Calculated properties

When amorphous Zr43Ba29Ta23Al5 oxide is calculated with r2SCAN with HSE06's shift (remark: a learned potential made the glass), the computed Tauc band gap is 5.229 eV and the n (λ = 633 nm) is 1.986.